First-principles data

Within PBEsol, monoclinic Cu₂FeSr₃O₆ (C2/m) (constrained to the Ca₃FeCu₂O₆ lattice) is found to have an average distance from each atom to its closest neighbor of 2.019 Å and an average of the 8 shortest interatomic distances from the Sr site of 2.481 Å.

Within PBEsol, a (101̄0) slab of Pt₂RuSc₃ (thickness ≈ 12 Å, indexed as {211} in the underlying cubic cell, Ir substituted for the outermost Pt) is found to have an average distance from each atom to its closest neighbor of 2.668 Å, a z_max − z_min of the atomic positions of 10.43 Å and a first-neighbor distance from a substitutional site to the film's host atoms of 2.502 Å.

Within r2SCAN, Cu5Ge (C2/m) (-3.6% biaxial strain in the (100) plane, other dimensions held) is found to have an average distance from each atom to its closest neighbor of 2.442 Å, a minimum distance from Cu to its nearest neighbors of 2.429 Å and a longest Cu–neighbour distance in the first coordination sphere of 2.568 Å.

triclinic Ga₂CdZn₃N₂O₄ (P1) (+1.5% strain along [100], no Poisson relaxation) was studied in r2SCAN, where its average distance from each atom to its closest neighbor equals 1.951 Å, its minimum distance from N to its nearest neighbors equals 1.888 Å and its longest N–neighbour distance in the first coordination sphere equals 2.185 Å.

Within r2SCAN, orthorhombic Al₃Ru₆Nb₂Ti(001) (Immm) (6.5 Å thick film) is found to have an average distance from each atom to its closest neighbor of 2.570 Å, a film thickness (nucleus to nucleus) of 4.483 Å and a shortest interatomic distance of 2.520 Å.

Within PBEsol, a (010) film of Cu2GeTe3 (about 13 Å thick, with Se for the outermost Te) is found to have an average distance from each atom to its closest neighbor of 2.438 Å, a z_max − z_min of the atomic positions of 10.09 Å and a first-neighbor distance from a substitutional site to the film's host atoms of 2.337 Å.

Within r2SCAN, tetragonal NiTi₂ (I4/mmm) (constrained to the Ti₂Pd lattice) is found to have an average distance from each atom to its closest neighbor of 2.690 Å and an average of the 8 shortest interatomic distances from the Ni site of 2.690 Å.

Within r2SCAN, rhombohedral Ga₄Ni₂CoCa(112̄0) (R3̄m) (8.0 Å thick film) is found to have an average distance from each atom to its closest neighbor of 2.470 Å, a film thickness (nucleus to nucleus) of 6.300 Å and a shortest interatomic distance of 2.357 Å.

trigonal PbSi₅C₃Ge₃ (P3m1) (constrained to the SnSi₅C₃Ge₃ lattice) was studied in r2SCAN, where its average distance from each atom to its closest neighbor equals 2.100 Å and its average of the 10 shortest interatomic distances from the Pb site equals 3.246 Å.

Within r2SCAN, monoclinic AlGa₄In₃As₈ (Pm) (+2% (010) biaxial strain, out-of-plane dimension fixed) is found to have an average distance from each atom to its closest neighbor of 2.519 Å, a minimum distance from In to its nearest neighbors of 2.613 Å and a longest In–neighbour distance in the first coordination sphere of 2.683 Å.

tetragonal BiSnGa (I4mm) (+1% (100) biaxial strain, out-of-plane dimension fixed) was studied in r2SCAN, where its average distance from each atom to its closest neighbor equals 3.067 Å, its minimum distance from Bi to its nearest neighbors equals 3.154 Å and its longest Bi–neighbour distance in the first coordination sphere equals 3.644 Å.

Within r2SCAN, the (11-20) surface of Sr2NiCuP2 (P-6m2) (7.9 Å film) is found to have an average distance from each atom to its closest neighbor of 2.458 Å, a film thickness (nucleus to nucleus) of 6.182 Å and a shortest interatomic distance of 2.144 Å.

D022 TaPt3 (I4/mmm) (on the lattice of VPt3) was studied in r2SCAN, where its average distance from each atom to its closest neighbor equals 2.730 Å and its average of the 12 shortest interatomic distances from the Ta site equals 2.752 Å.

Within r2SCAN, orthorhombic Zn₂Ru₃Si (Cmmm) (constrained to the Ru₃Al₂Si lattice) is found to have an average distance from each atom to its closest neighbor of 2.495 Å and an average of the 14 shortest interatomic distances from the Zn site of 2.741 Å.

Within HSE06, the (100) surface of Cs2HfCl4Br2 (C2/m) (19.1 Å film) is found to have an average distance from each atom to its closest neighbor of 2.762 Å, a film thickness (nucleus to nucleus) of 17.42 Å and a shortest interatomic distance of 2.446 Å.

rhombohedral AlIn₆As₆Sb (R3m) (constrained to the In₆AlP₆Sb lattice) was studied in PBEsol, where its average distance from each atom to its closest neighbor equals 2.537 Å and its average of the 4 shortest interatomic distances from the As site equals 2.542 Å.